{"compound": "Cs2TlBiBr6", "space_group": "Fm-3m", "method": "r2SCAN meta-GGA", "net magnetic moment [μB/atom]": 0.00}